Simulation summary

Q: What does r²SCAN+rVV10 give for triclinic C₁₁H₇ClO₃ [#2]?
A: The electric field gradient Vzz at Cl is 35.2 ×10²¹ V/m², the quadrupole asymmetry parameter for chlorine is 0.11, the absolute value of the nuclear quadrupole coupling constant of chlorine is 69.5 MHz and the max. NQR freq. (Cl) is 34.8 MHz.